First-principles data

Q: What does PBEsol with the coupling to phonons give for AcC2 (I4/mmm)?
A: The electronic specific heat coefficient γ is 3.31 mJ/(mol K²).

Q: What does HSE06+D3 give for Ga3SbSe2Br2 (Imm2)?
A: The net magnetic moment μ is 0.00 μB per atom.